DFT results

Task: estimate the r²SCAN+U result for Tl3Cd2MnF9 in P-3m1, No. 164.
Answer: Vzz(Cd) -0.128 ×10²¹ V/m², η of the EFG at Cd 0.10, Vzz(Mn) 0.145 ×10²¹ V/m², η of the EFG at Mn 0.07, magnitude of the Mn quadrupole coupling constant 1.16 MHz and highest pure quadrupole resonance frequency of manganese 0.346 MHz

Task: estimate the r2SCAN result for half-Heusler TaFeSb in F-43m, No. 216.
Answer: optical permittivity ε_opt 19.4, phonon contribution to the static permittivity 14.8, index of refraction (n) 4.40, double refraction 0.000, reflectivity below the band gap 0.397 and αe 10.6 Å³ per formula unit

Q: What does r2SCAN give for Y3RhPt2InSn2 in Amm2, No. 38?
A: The interband imaginary permittivity ε″ at 3 eV is 17 and the interband imaginary permittivity ε″ at 5 eV is 8.4.

Q: What does r²SCAN+rVV10 give for Pd2Te3 (0001) in R-3m, No. 166?
A: The surface energy is 0.35 J/m2.

Q: What does r2SCAN give for AgCNH2S2 in I-42d?
A: The largest electro-optic tensor element rij is 5.59 pm/V, the maximum electro-optic figure of merit n³r is 62.7 pm/V and the highest n³r normalized by the relative permittivity in the field direction is 7.32 pm/V.

Task: estimate the r2SCAN result for Pt3CuSn6 in R-3m, No. 166.
Answer: formation enthalpy -0.39 eV atom⁻¹

Q: What does r2SCAN give for VAgAu6 in P4/mmm?
A: The shortest Au–Au bond length is 2.87 Å, the V–Au nearest-neighbor distance is 2.87 Å and the Ag–Au nearest-neighbor distance is 2.90 Å.

Task: estimate the PBEsol result for Ag2Al2S3Se in C2, No. 5.
Answer: bulk modulus B0 70 GPa